crystal	symmetry	case	method	remark	result
tetragonal Fe₇Ga	I4/mmm	biaxially strained by +3% in the (110) plane	OFR2	-	net magnetic moment 2.14 μB/atom
monoclinic CuF₆Ir	C2/c	-	DFT (r2SCAN)	-	shear modulus 21.2 GPa; Young's modulus 55.3 GPa; Poisson ratio 0.31; density 6.36 g/cm³; hydrostatic bulk modulus 46.0 GPa; universal anisotropy index 1.5
monoclinic AuRbSeTe₂	C2/c	-	DFT (PBEsol)	-	bulk modulus 17 GPa
monoclinic ordered Cs₀.₄Rb₀.₆H	C2/m	-	DFT (r2SCAN)	-	lowest optical phonon at the zone centre (negative if imaginary) 18.82 cm⁻¹; mean electronic relative permittivity 2.724; long-wavelength refractive index (mean over directions) 1.651
rhombohedral Ca₃O₅Si	-	O vacancy, crystallographic site 3a located at 0, 0, 0.94	r2SCAN with HSE06 band edges	further charges may be stable; The perfect crystal gains by a distortion that a defect or a carrier set off in another calculation, so it is probably unstable at 0 K, and these numbers are for the undistorted form	emission width at 300 K (hole capture at charge +1) 0.79 eV
orthorhombic Au₆CaMg₂	Immm	-	DFT (r2SCAN)	-	mean Bader basin volume (Ca) 13.2 Å³; mean Bader basin volume (Mg) 6.3 Å³; mean Bader basin volume (Au) 25.7 Å³
cubic GeMnRhTi	F-43m	-	BLYP	-	bulk modulus 160 GPa
monoclinic Cu₂HgS₃SiTe	Cm	at 300 kelvin	DFT (r2SCAN)	-	median free path (heat carriers) 10 nm; median speed (heat carriers) 1.6 km/s; median lifetime (heat carriers) 8.0 ps